First-principles data

With r²SCAN, we obtain for La3Cu2Au3 (#63) an electrons per atom (filled shells, Au 5d) of 9.6 and a band centre from the Fermi level (filled shells, Au 5d) of -5.04 eV.

Calculations on Hf2TaZn (#123) with r²SCAN yield an electrons per atom (filled shells, Hf 5d) of 3.2, a band centre from the Fermi level (filled shells, Hf 5d) of -1.83 eV, an electrons per atom (filled shells, Ta 5d) of 4.0, a band centre from the Fermi level (filled shells, Ta 5d) of -1.70 eV, an electrons per atom (filled shells, Zn 3d) of 9.9 and a band centre from the Fermi level (filled shells, Zn 3d) of -7.28 eV.

With r²SCAN, we obtain for Cr3Si on BP(001) an interface energy of 2.22 J/m².

With HSE, we obtain for rhodium disulphide (#62) a computed least direct gap of 1.36 eV and a computed band gap with spin-orbit coupling of 0.98 eV.